Crystal, Symmetry, Method, "Cell volume (hexagonal axes, Z = 3) [Å³]"
SnPb₃S₃Se, R3m, DFT (PBEsol), 619.5